Calculated properties

Compound	Symmetry	Functional	Remark	Net moment [μB per formula unit]
Ca3MnO4	Cmmm	r2SCAN+U	-	0.00
AgVO2(TeO3)	Pbcm	r2SCAN+U	-	0.00
RbOsO2F2	P4/mmm	r2SCAN+rVV10	-	0.00
MgCo2As2	Fmmm	DFT (r2SCAN)	another spin order may be lower	1.34
NbVMn	Imma	DFT (r2SCAN)	doubtful; other calculations of this phase find no net moment	0.95
Zr3TiMn8	P3m1	DFT-PBE	other calculations of this phase find no net moment	4.61
LiFeBr2I2	C2	hybrid DFT (HSE06)	-	0.00
SrGa2O3Se	P-31c	r2SCANh	-	0.00
NpN	Fm-3m	r2SCAN+SOC	another spin order may be lower	2.93
Mg2RhB2	Immm	DFT (r2SCAN)	-	0.00
Ru4SiP	Pmc21	DFT (r2SCAN)	-	0.92
Li2RhO3	C2/m	DFT (r2SCAN)	the magnetic order is undecided	1.00